Calculated properties

[r2SCAN] NiAgPb4 in P4/mmm: DOS near E_F (about ±0.2 eV) = 0.508 states/eV per atom
[r2SCAN+rVV10] Cs2O2Pb in P-1, #2, (001) surface: surface formation energy = 0.3 J m-2
[HSE06] Ca3NSb in P63/mmc, #194 (remark: without LO-TO splitting): highest-frequency Γ mode without LO–TO splitting = 614 cm-1
[PET-MAD, harmonic, on a structure that the potential relaxed and DFT didn't] CuMo2Pd in Pmma, #51: lowest zone-center optical phonon frequency (MLIP, imaginary shown as negative) = 6 cm-1, maximum phonon frequency at Γ from a machine-learned interatomic potential (no NAC) = 237 cm-1, lowest vibrational wavenumber among modes that double the unit cell (machine-learned force field, negative when imaginary) = -31 cm-1, largest imaginary phonon frequency from a machine-learning potential (given as negative, 0 if none) = -31 cm-1, upper limit of the phonon spectrum predicted by an ML potential = 237 cm-1
[r2SCAN] La2ZnTi2O8 in P-4m2 (remark: without LO-TO splitting): highest-frequency Γ mode without LO–TO splitting = 846 cm-1
[r2SCAN] LaN4Na2Tc in Pmn21, #31: per-atom electron population of the occupied N(2p) states = 4.0, occupied N 2p band centre relative to the VBM = -1.93 eV
[r2SCAN] CoGa in C2/m, #12: K_0 = 156 GPa
[r2SCAN+rVV10] Br4CeH2Sc in P-6m2, #187: cohesive energy (E_coh) = 3.96 eV atom⁻¹, mass per unit volume = 4.81 g/cm^3
[HSE06] Rb2NiCl5 in I4mm, (100) surface, 17.6 Å film: surface electron affinity (EA) = 5.8 eV
[r2SCAN] Cu3Ni2Rh4 in C2/m, #12: calculated band gap = 0.0 eV
[r2SCAN] La3MgZn8 in R3m, #160: interband imaginary permittivity ε″ at 3 eV = 9.8, interband imaginary permittivity ε″ at 5 eV = 6.0
[MVS] BeCd3SeTe3 in P3m1, #156: calculated band gap = 2.0 eV